Calculated properties

r2SCAN meta-GGA gives Na₃TiIr₃S₈ (sodium titanium iridium sulfide) (R3̄m, #166) a mean Bader effective charge QB of Na of 0.86 e, a mean Bader effective charge QB of Ti of 1.90 e, a mean Bader effective charge QB of Ir of 0.62 e and a mean Bader effective charge QB of S of -0.79 e.